DFT results

Mn4SeTe3 (space group Pmm2, no. 25)
functional: vdW-DF-cx
magnetic moment per formula unit: 0.00 μB

Mg4CuTl5 (space group P4/m)
functional: r²SCAN
total magnetic moment: 0.00 μB per formula unit